Q: What does PBE+D3(BJ) give for ReO3-type aluminum trifluoride (biaxially strained by +1.5% in the (111) plane)?
A: The static dielectric constant is 5.0.
As measured, unstrained AlF3 (R-3c) has a static permittivity of 6.

Task: estimate the r²SCAN result for Tl2Sn [I4/mmm, #139].
Answer: volume 29.6 Å³ per atom

Task: estimate the r²SCAN result for KSrBi2O6 [P21/m, #11].
Answer: volume 15.1 Å³ per atom

Task: estimate the r²SCAN+rVV10 result for beryllium difluoride [P41212, #92].
Answer: density 2.41 g/cm³, energy above competing phases 9 meV/atom and cohesive energy 5.40 eV/atom
As measured, BeF2 (amorphous) has a density of 1.98 g/cm³. As measured, BeF2 (phase not stated) has a cohesive energy of 5.187 eV per atom.